DFT results

According to a learned potential, in random cells that it relaxed and DFT didn't, tetragonal TiPt2Cu (I4/mmm, #139) (pair: Cu Ti) has an ordering energy by a learned potential, in cells that it relaxed and DFT didn't of 116 meV per atom.